monoclinic GdTiO3Cl (space group C2/m) was studied in r2SCAN meta-GGA, where its absolute value of the nuclear quadrupole coupling constant of titanium equals 23.0 MHz, its highest pure quadrupole resonance frequency of titanium equals 4.82 MHz, its EFG tensor eigenvalue Vzz for Cl equals 1.02 ×10²¹ V/m², its ηQ(Cl) equals 0.99, its absolute value of the nuclear quadrupole coupling constant of chlorine equals 2.01 MHz and its highest pure quadrupole resonance frequency of chlorine equals 1.16 MHz.
monoclinic ordered In0.2Ga0.6Al0.2 (space group C2/m) was studied in r2SCAN meta-GGA, where its absolute value of the nuclear quadrupole coupling constant of aluminum equals 4.78 MHz and its highest pure quadrupole resonance frequency of aluminum equals 1.43 MHz.
Within r2SCAN+U, rhombohedral InCrO3 (space group R-3) is found to have an absolute value of the nuclear quadrupole coupling constant of chromium of 2.75 MHz, a highest pure quadrupole resonance frequency of chromium of 1.38 MHz, an EFG tensor eigenvalue Vzz for O of -4.00 ×10²¹ V/m², a ηQ(O) of 0.61, an absolute value of the nuclear quadrupole coupling constant of oxygen of 2.48 MHz and a highest pure quadrupole resonance frequency of oxygen of 0.699 MHz.
Within r2SCAN+U, CaMo2O4 (space group Fd-3m) is found to have an absolute value of the nuclear quadrupole coupling constant of molybdenum of 2.11 MHz, a highest pure quadrupole resonance frequency of molybdenum of 0.623 MHz, an EFG tensor eigenvalue Vzz for O of -2.77 ×10²¹ V/m², a ηQ(O) of 0.07, an absolute value of the nuclear quadrupole coupling constant of oxygen of 1.72 MHz and a highest pure quadrupole resonance frequency of oxygen of 0.515 MHz.
Within r2SCAN+rVV10, rhombohedral Na2BiInCl6 (space group R3) is found to have an absolute value of the nuclear quadrupole coupling constant of indium of 28.4 MHz and a highest pure quadrupole resonance frequency of indium of 4.73 MHz.
ScMg2Pd5 (space group I4/mmm) was studied in r2SCAN meta-GGA, where its absolute value of the nuclear quadrupole coupling constant of magnesium equals 2.31 MHz and its highest pure quadrupole resonance frequency of magnesium equals 0.692 MHz.
Within r2SCAN meta-GGA, ScAl2Ge (space group P4/mmm) is found to have an absolute value of the nuclear quadrupole coupling constant of aluminum of 5.92 MHz, a highest pure quadrupole resonance frequency of aluminum of 1.68 MHz, an EFG tensor eigenvalue Vzz for Ge of 12.9 ×10²¹ V/m², a ηQ(Ge) of 0.00, an absolute value of the nuclear quadrupole coupling constant of germanium of 60.9 MHz and a highest pure quadrupole resonance frequency of germanium of 10.1 MHz.
Within r2SCAN+U+rVV10, monoclinic Cs2InVI6 (space group C2/m) is found to have an absolute value of the nuclear quadrupole coupling constant of indium of 11.5 MHz, a highest pure quadrupole resonance frequency of indium of 1.77 MHz, an EFG tensor eigenvalue Vzz for V of 6.94 ×10²¹ V/m², a ηQ(V) of 0.33, an absolute value of the nuclear quadrupole coupling constant of vanadium of 8.73 MHz and a highest pure quadrupole resonance frequency of vanadium of 1.85 MHz.
orthorhombic KLiY2Te4 (space group Cmcm) was studied in r2SCAN+rVV10, where its absolute value of the nuclear quadrupole coupling constant of lithium equals 0.052 MHz, its highest pure quadrupole resonance frequency of lithium equals 0.030 MHz, its EFG tensor eigenvalue Vzz for Y equals -1.34 ×10²¹ V/m² and its ηQ(Y) equals 0.60.
monoclinic LaCoF7 (space group P2_1/c) was studied in r2SCAN+U, where its absolute value of the nuclear quadrupole coupling constant of cobalt equals 139 MHz and its highest pure quadrupole resonance frequency of cobalt equals 29.4 MHz.
Within r2SCAN meta-GGA, monoclinic Rb2KHoF6 (space group P2_1/c) is found to have an absolute value of the nuclear quadrupole coupling constant of potassium of 0.838 MHz and a highest pure quadrupole resonance frequency of potassium of 0.447 MHz.
orthorhombic GaAlP2S8 (space group P222) was studied in r2SCAN+rVV10, where its absolute value of the nuclear quadrupole coupling constant of aluminum equals 4.42 MHz and its highest pure quadrupole resonance frequency of aluminum equals 1.29 MHz.
monoclinic Cu2Zn(SO3)2·2H2O (space group P2_1/c) was studied in r2SCAN meta-GGA, where its absolute value of the nuclear quadrupole coupling constant of zinc equals 15.3 MHz, its highest pure quadrupole resonance frequency of zinc equals 4.45 MHz, its EFG tensor eigenvalue Vzz for S equals -15.0 ×10²¹ V/m², its ηQ(S) equals 0.04, its absolute value of the nuclear quadrupole coupling constant of sulfur equals 25.2 MHz and its highest pure quadrupole resonance frequency of sulfur equals 12.6 MHz.
monoclinic ordered Zr0.5Ti0.5Pd (space group P2_1/m) was studied in r2SCAN meta-GGA, where its absolute value of the nuclear quadrupole coupling constant of titanium equals 7.23 MHz and its highest pure quadrupole resonance frequency of titanium equals 1.49 MHz.
Within r2SCAN meta-GGA, trigonal LaPt2ZnGa2 (space group P-3m1) is found to have an absolute value of the nuclear quadrupole coupling constant of zinc of 4.39 MHz, a highest pure quadrupole resonance frequency of zinc of 1.32 MHz, an EFG tensor eigenvalue Vzz for Ga of 6.98 ×10²¹ V/m², a ηQ(Ga) of 0.00, an absolute value of the nuclear quadrupole coupling constant of gallium of 28.9 MHz and a highest pure quadrupole resonance frequency of gallium of 14.4 MHz.
rhombohedral Ba2AsAt (space group R-3m) was studied in r2SCAN+rVV10, where its absolute value of the nuclear quadrupole coupling constant of arsenic equals 21.5 MHz, its highest pure quadrupole resonance frequency of arsenic equals 10.7 MHz, its EFG tensor eigenvalue Vzz for At equals 3.10 ×10²¹ V/m² and its ηQ(At) equals 0.00.